Computed values

- ordered Si0.5Ge0.5O2 (Cc), +1.6% (001) biaxial strain, out-of-plane dimension fixed: GGA-PBEsol strain energy per atom 1.643 meV/atom, average of the two in-plane principal stresses (tension taken as positive) 1.037 GPa
- PtCo5 (P-62m): r²SCAN Co 3d projected DOS at the Fermi level (states/eV per Co atom) 0.79, Pt 5d projected DOS at the Fermi level (states/eV per Pt atom) 0.33
- NbOF3 (niobium oxytrifluoride) (Cmcm), F on the O site (FO), at the allowed chemical potentials that minimize its formation energy: r2SCAN+rVV10 with HSE06 band edges (remark: further charges may be stable; Its formation energy is below zero at every Fermi level, so either the crystal takes up this defect in bulk, or a competing phase that would limit it isn't listed) formation energy at the VBM for charge state +1 -4.19 eV
- Cu5AlO3S (P-3m1): r2SCAN+rVV10 V/N 12.6 Å3/atom
- MnCa2N3 (C2/c), for T = 300 K: r²SCAN median mean free path of heat-carrying phonons 6.0 nm, median phonon group velocity (heat-carrying modes) 3.0 km/s, median lifetime of heat-carrying phonons 1.9 ps
- SrCo4Ge6, (001) film, about 8 Å thick (on the ordered crystal's own axes), with Pb for the outermost Ge: vdW-DF-cx electronic density of states near the Fermi level (within about 0.2 eV) 0.546 states/eV per atom
- NbTi4La3Ba3O18 (R3m): r²SCAN formation energy per atom -3.45 eV atom⁻¹
- TlYSe2O8 (C2/m): r²SCAN Vzz at the Tl nucleus -5.56 ×10²¹ V/m², electric field gradient asymmetry η at the thallium nucleus 0.03, Vzz at the Y nucleus -2.99 ×10²¹ V/m², electric field gradient asymmetry η at the yttrium nucleus 0.47, Vzz at the Se nucleus -5.99 ×10²¹ V/m², electric field gradient asymmetry η at the selenium nucleus 0.19
- CrO3 (Ama2): r2SCAN+rVV10 second-order elastic constant C44 2.9 GPa, second-order elastic constant C55 8.1 GPa, second-order elastic constant C66 13.1 GPa
- K3AcPu2O9 (P3m1): r²SCAN Nv at room temperature 1.2e+21 per cm³, valence-band separation Ev1 − Ev2 within the VBM spin channel 0.01 eV, ΔE to VB top of opposite spin 0.99 eV
- 24.2Ta2O5-39.8ZrO2-36HfO2 glass (mol%): r2SCAN with HSE06's shift (remark: a learned potential made the glass) computed optical gap E_opt from Tauc extrapolation 4.900 eV, refractive index at a wavelength of 633 nm 2.130
- Zr6Rh7Al16 (Fm-3m): r²SCAN bulk elastic modulus 155 GPa